Calculated properties

formula & symmetry & functional & result \\
\hline
Ca₄BiSbO & I4mm & DFT (r2SCAN) & D_calc 4.61 g/cm³; formation energy with respect to competing phases -1 meV per atom; energy of cohesion 4.08 eV per atom \\
RbZnP & P63/mmc & r2SCAN+rVV10 & theoretical Kane parameter E_p for the transition across the lowest direct bandgap 3.20 eV \\